DFT results

Calculations on AuCsBr2 (space group #166) with r²SCAN+rVV10 yield a magnitude of the Br quadrupole coupling constant of 270 MHz and a highest nuclear quadrupole resonance frequency of bromine of 135 MHz.

With r2SCAN meta-GGA, we obtain for Ni2ZnB (space group C2/m) a magnitude of the B quadrupole coupling constant of 0.364 MHz and a highest nuclear quadrupole resonance frequency of boron of 0.184 MHz.

Calculations on WTeSe3Br (space group #2) with r²SCAN+rVV10 yield a magnitude of the Br quadrupole coupling constant of 244 MHz and a highest nuclear quadrupole resonance frequency of bromine of 123 MHz.

With r²SCAN+rVV10, we obtain for C8H7CoN3OS2 (space group #2) a magnitude of the O quadrupole coupling constant of 16.1 MHz and a highest nuclear quadrupole resonance frequency of oxygen of 4.70 MHz.

Calculations on In2PdCa8 (space group #12) with r2SCAN meta-GGA yield a magnitude of the In quadrupole coupling constant of 150 MHz and a highest nuclear quadrupole resonance frequency of indium of 24.8 MHz.

With r2SCAN meta-GGA, we obtain for CeLiNaF6 (space group #163) a magnitude of the Li quadrupole coupling constant of 0.043 MHz, a highest nuclear quadrupole resonance frequency of lithium of 0.022 MHz, a Vzz at the Ce nucleus of 18.9 ×10²¹ V/m², a ηQ(Ce) of 0.00, a Vzz at the F nucleus of 2.49 ×10²¹ V/m² and a ηQ(F) of 0.94.

With r²SCAN+rVV10, we obtain for TaAuRb2Se4 (space group #70) a magnitude of the Ta quadrupole coupling constant of 262 MHz, a highest nuclear quadrupole resonance frequency of tantalum of 55.4 MHz, a Vzz at the Se nucleus of 17.1 ×10²¹ V/m² and a ηQ(Se) of 0.36.

With r2SCAN meta-GGA, we obtain for Pr4NS3Cl3 (space group #186) a magnitude of the S quadrupole coupling constant of 2.67 MHz, a highest nuclear quadrupole resonance frequency of sulfur of 1.51 MHz, a Vzz at the Cl nucleus of -2.19 ×10²¹ V/m², a ηQ(Cl) of 0.14, a magnitude of the Cl quadrupole coupling constant of 4.33 MHz and a highest nuclear quadrupole resonance frequency of chlorine of 2.17 MHz.

Calculations on TlK2TeS (space group #11) with r²SCAN+rVV10 yield a magnitude of the S quadrupole coupling constant of 17.7 MHz and a highest nuclear quadrupole resonance frequency of sulfur of 8.89 MHz.

Calculations on OsCs2Br2Cl4 (space group #139) with r²SCAN+rVV10 yield a magnitude of the Br quadrupole coupling constant of 289 MHz, a highest nuclear quadrupole resonance frequency of bromine of 146 MHz, a Vzz at the Cl nucleus of 17.3 ×10²¹ V/m², a magnitude of the Cl quadrupole coupling constant of 34.2 MHz and a highest nuclear quadrupole resonance frequency of chlorine of 17.4 MHz.

With r2SCAN meta-GGA, we obtain for Ca2Mg3Pd2 (space group C2/m) a magnitude of the Pd quadrupole coupling constant of 82.4 MHz and a highest nuclear quadrupole resonance frequency of palladium of 22.8 MHz.

Calculations on ZnRhMg2Ba (space group #123) with r2SCAN meta-GGA yield a magnitude of the Mg quadrupole coupling constant of 16.6 MHz, a highest nuclear quadrupole resonance frequency of magnesium of 4.95 MHz, a Vzz at the Rh nucleus of -5.11 ×10²¹ V/m², a ηQ(Rh) of 0.00, a Vzz at the Zn nucleus of -11.4 ×10²¹ V/m² and a ηQ(Zn) of 0.00.